crystal; space group; functional; result
rhombohedral La3Rh8Au; R-3m, #166; r²SCAN; "shortest Rh–Rh distance 2.61 Å; shortest Rh–Au distance 2.79 Å; shortest La–Rh distance 3.06 Å"
KNa2Bi; Fm-3m; r2SCAN+rVV10; "shortest K–Na distance 3.38 Å; shortest Na–Bi distance 3.38 Å"
orthorhombic Ag2BO2F; Cmcm, #63; r²SCAN; "shortest B–O distance 1.34 Å; shortest B–F distance 1.39 Å; shortest Ag–O distance 2.11 Å"
SrCuGa2Si; Imm2; r²SCAN; "shortest Cu–Si distance 2.49 Å; shortest Ga–Si distance 2.51 Å; shortest Sr–Ga distance 3.24 Å"
cubic Mg16ZnAl12; I-43m, #217; r²SCAN; "shortest Al–Al distance 2.70 Å; shortest Mg–Al distance 2.89 Å; shortest Mg–Zn distance 3.00 Å"
In4Ti3Br12; Cm; r2SCAN+U+rVV10; "shortest Ti–Br distance 2.54 Å; shortest In–Br distance 3.08 Å"
orthorhombic Zr6Fe2Al; Immm, #71; r²SCAN; "shortest Fe–Fe distance 2.34 Å; shortest Zr–Fe distance 2.61 Å; shortest Fe–Al distance 2.82 Å; shortest Zr–Al distance 2.91 Å"
Na2PmYTe4; P2/m; r2SCAN+rVV10; "shortest Y–Te distance 3.09 Å; shortest Pm–Te distance 3.14 Å; shortest Na–Te distance 3.19 Å"
KHgSb; P63/mmc; r2SCAN+rVV10; "shortest Hg–Sb distance 2.78 Å; shortest K–Hg distance 3.73 Å"
BiPS4; Ibca; r2SCAN+rVV10; "shortest P–S distance 2.04 Å; shortest Bi–S distance 2.75 Å"
Cu2HfSi; Cmcm; r²SCAN; "shortest Cu–Si distance 2.41 Å; shortest Hf–Si distance 2.68 Å"
rhombohedral ScInO3; R-3, #148; r²SCAN; "shortest Sc–O distance 2.07 Å; shortest In–O distance 2.13 Å"
K3La2BiS6; C2/m; r2SCAN+rVV10; "shortest Bi–S distance 2.86 Å; shortest La–S distance 2.90 Å; shortest K–S distance 3.19 Å"
Cu2NiF6; C2/m; r2SCAN+U; "shortest Cu–F distance 1.90 Å; shortest Ni–F distance 1.99 Å"
cubic VTc; Pm-3m, #221; r²SCAN; shortest V–Tc distance 2.60 Å
monoclinic La4Ni6Al23; C2/m, #12; r²SCAN; "shortest Ni–Al distance 2.34 Å; shortest Al–Al distance 2.60 Å; shortest La–Al distance 3.11 Å"
double perovskite Cs2AgAsCl6; -; r2SCAN+rVV10; "shortest As–Cl distance 2.50 Å; shortest Ag–Cl distance 2.67 Å; shortest Cs–Cl distance 3.66 Å"
C13H13NOS; P21; r2SCAN+rVV10; "shortest C–H distance 1.08 Å; shortest C–O distance 1.22 Å; shortest C–C distance 1.34 Å; shortest C–N distance 1.38 Å; shortest C–S distance 1.77 Å"
C4H6CuN6S2; P21/c; r2SCAN+rVV10; "shortest N–H distance 1.01 Å; shortest C–H distance 1.09 Å; shortest C–N distance 1.30 Å; shortest C–S distance 1.74 Å; shortest Cu–N distance 1.97 Å"
ScHfTi2N4; P2/m; r²SCAN; "shortest Ti–N distance 2.15 Å; shortest Hf–N distance 2.21 Å; shortest Sc–N distance 2.22 Å"
hexagonal SmCdGa; P-62m, #189; r²SCAN; "shortest Cd–Ga distance 2.80 Å; shortest Sm–Ga distance 3.09 Å"
monoclinic Na3Er2PuS6; C2/m, #12; r²SCAN; "shortest Er–S distance 2.73 Å; shortest Pu–S distance 2.79 Å; shortest Na–S distance 2.87 Å"
orthorhombic BaMg5In7; Imm2, #44; r²SCAN; "shortest Mg–In distance 2.98 Å; shortest In–In distance 3.03 Å; shortest Mg–Mg distance 3.06 Å; shortest Ba–In distance 3.53 Å"
Cs2Sc2PaS6; C2/m; r2SCAN+rVV10; "shortest Sc–S distance 2.61 Å; shortest Pa–S distance 2.72 Å; shortest Cs–S distance 3.43 Å"
tetragonal ordered Hf0.5Zr0.5C; P4/mmm, #123; r²SCAN; "shortest Hf–C distance 2.34 Å; shortest Zr–C distance 2.34 Å"
NbVSb4; Cm; r²SCAN; "shortest V–Sb distance 2.74 Å; shortest Sb–Sb distance 2.81 Å; shortest Nb–Sb distance 2.84 Å"
monoclinic Sr3PaPu2N6; C2/m, #12; r²SCAN; "shortest Pa–N distance 2.33 Å; shortest Pu–N distance 2.42 Å; shortest Sr–N distance 2.69 Å"
orthorhombic V2CuGa; Pmmm, #47; r²SCAN; "shortest V–V distance 2.51 Å; shortest Cu–Ga distance 2.54 Å"
Tl3La2CeS6; C2/m; r2SCAN+rVV10; "shortest Ce–S distance 2.86 Å; shortest La–S distance 2.89 Å; shortest Tl–S distance 3.25 Å"
orthorhombic CoNi2; Immm, #71; r²SCAN; "shortest Co–Co distance 2.44 Å; shortest Ni–Ni distance 2.44 Å"
monoclinic Ca8IrAu2; Cm, #8; r²SCAN; "shortest Ca–Au distance 2.90 Å; shortest Ca–Ir distance 2.93 Å"
rhombohedral CuMg2Co3O8; R3m, #160; r2SCAN+U; "shortest Co–O distance 1.88 Å; shortest Cu–O distance 1.89 Å; shortest Mg–O distance 1.92 Å"